First-principles data

1. AlRu3Y2 (R-3m, no. 166): DFT (r2SCAN) shear modulus 43.3 GPa, Young's modulus 118 GPa, Poisson ratio 0.36, density 7.81 g/cm³, hydrostatic bulk modulus 141 GPa, universal anisotropy index 0.67